First-principles data

According to r2SCAN, cubic Co3Ge4Zn3 in Im-3m has an E_form of 0.07 eV per atom.
At the r2SCAN+U level, triclinic Al2FeO6Sn in P1 shows a ratio of bulk to shear moduli (K/G) of 2.13, a compressional wave velocity of 7.76 km/s, a transverse acoustic velocity of 4.17 km/s, a mean sound velocity vm of 4.66 km/s, a Debye characteristic temperature of 646 K and a κph,min of 1.9 W/m-K.
According to r2SCAN+U, Na3VSiO4(BO3) in P21/m has a principal EFG component Vzz at the B site of 2.53 ×10²¹ V/m², a (Vxx − Vyy)/Vzz at the B site of 0.48, a size of the B NMR quadrupolar coupling CQ of 2.49 MHz and a B NQR frequency ν_NQR (highest line) of 1.29 MHz.
According to PET-MAD-S 1.6 (machine-learned potential), orthorhombic AlBa2Cd2GaZn4 in Amm2 has a lowest zone-centre optic mode frequency (negative when imaginary) of 39.15 1/cm.
At the r2SCAN+rVV10 with HSE06 band edges level, the Zr3O(0001)/MgCl2(0001) interface (remark: this method failed a lab check: a barrier's change between two metals on one substrate) shows an n-type SBH of 1.68 eV and a p-type SBH of 5.33 eV.
According to r2SCAN, orthorhombic CSi3 in Pmmn has an electronic density of states near the Fermi level (within about 0.4 eV) of 0.072 states/eV per atom and a highest zone-center phonon frequency of the computed cell of 792.6 1/cm.
According to r2SCAN+rVV10, trigonal Ba6I14Li3 in P3 has an average Bader charge of Li of 0.89 e, an average Bader charge of Ba of 1.45 e and an average Bader charge of I of -0.82 e.
According to r2SCAN, tetragonal Ge2Ti2W in P4/mbm has a bulk modulus of 177 GPa.
According to r2SCAN+SOC, hexagonal KNO3Si2 in P6322 has a SOC-induced valence-band spin splitting of 9 meV and a spin-orbit-induced spin splitting in the conduction band of 0.00 meV.
At the r2SCAN+D3(BJ) level, rhombohedral Sb2Se2Te in R-3m (uniaxial [11-20] strain of +1%) shows a strain energy per atom of 0.550 meV per atom and an applied uniaxial stress (σ > 0 for tension) of 0.609 GPa.
At the r2SCAN level, monoclinic IrMgP in P21/c shows a plasma frequency ωp of 1.92 eV, an rms band velocity at the Fermi level of 4.26 ×10⁵ m/s, a ρ0 × λ of 60.2 ×10⁻¹⁶ Ω m², a lowest plasma frequency ωp of 1.65 eV, a maximum Drude plasma frequency of 2.29 eV and a best-axis ρλ of 44.1 ×10⁻¹⁶ Ω m².
According to r2SCAN, an orthorhombic SbTe2Y2(130) slab in Ibam (remark: perhaps lowered by a distortion) has a surface energy γ of 0.45 J/m2.
According to r2SCAN, RhTi2Se4 in C2/m has a shortest Rh–Se bond length of 2.55 Å and a shortest Ti–Se bond length of 2.55 Å.
According to r2SCAN, orthorhombic AsCa2Pd8 in Amm2 (remark: metallic, and in good metals electrons carry most of the heat) has a ratio of bulk to shear moduli (K/G) of 3.11, a compressional wave velocity of 4.48 km/s, a transverse acoustic velocity of 2.13 km/s, a mean sound velocity vm of 2.39 km/s, a Debye characteristic temperature of 270 K and a κph,min of 0.70 W/m-K.
At the r2SCAN+SOC level, electron transport in rhombohedral AsCdGaS in R3m shows an absolute Seebeck coefficient S(T = 600 K) at doping level N = 1e+18 cm⁻³ of -267 μV/K and an absolute Seebeck coefficient S(T = 600 K) at doping level N = 1e+19 cm⁻³ of -108 μV/K.
According to r2SCAN, monoclinic RuZn11Zr in C2/m has a Zn–Zn nearest-neighbor distance of 2.51 Å, a shortest Ru–Zn bond length of 2.54 Å and a shortest Zr–Zn bond length of 3.03 Å.